Simulation summary

* Cr2Ir (space group Fd-3m): DFT-r2SCAN conventional cell volume (Z = 8) 291.6 Å³